1. WMoTeSe3 (space group P-6m2): r²SCAN+rVV10 ΔHf -0.55 eV atom⁻¹
2. orthorhombic C2 Ge3 Si3 (space group Pmm2, orthorhombic): HSE06 hybrid DFT ΔHf 0.41 eV atom⁻¹
3. orthorhombic Ba3 Pu1 Se7 (space group Imm2, orthorhombic): r²SCAN+rVV10 ΔHf -1.78 eV atom⁻¹
4. orthorhombic Al1 Ce1 Ga3 Ni1 (space group Cmcm, orthorhombic): GGA-PBEsol ΔHf -0.55 eV atom⁻¹
5. orthorhombic Ag4 Ba4 Si2 Te9 (space group Pbam, orthorhombic): r²SCAN+rVV10 ΔHf -1.00 eV atom⁻¹
6. monoclinic O6 Se2 Tc1 (space group P21/c, monoclinic): r2SCAN meta-GGA ΔHf -1.07 eV atom⁻¹
7. LuCuGe (space group P63/mmc): HSE06 hybrid DFT ΔHf -0.72 eV atom⁻¹
8. triclinic Br4 Hg2 Rb1 (space group P1, triclinic): r²SCAN+rVV10 ΔHf -0.90 eV atom⁻¹
9. cubic Fe7 N2 Rh1 (space group Fm-3m, cubic): r2SCAN meta-GGA ΔHf -0.10 eV atom⁻¹
10. tetragonal Ge1 O4 Zr1 (space group I41/a, tetragonal): optB88-vdW ΔHf -2.79 eV atom⁻¹
11. trigonal Ge2 Pb1 Se1 Te2 (space group P3m1, trigonal): r²SCAN+rVV10 ΔHf -0.22 eV atom⁻¹
12. rhombohedral Br6 In1 U1 (space group R-3, rhombohedral): r²SCAN+U ΔHf -1.25 eV atom⁻¹